| Compound | Space group | Theory | Remark | Length of lattice vector a [Å] | b-axis lattice constant [Å] | Unit-cell edge length c [Å] |
|---|---|---|---|---|---|---|
| AgCo2GaF8 | Cmmm | r²SCAN | not the ground state | 6.651 | 6.847 | 6.588 |